HfSi2 in No. 225 by r2SCAN => volume of the unit cell 242.4 Å³, number of atoms in the cell 12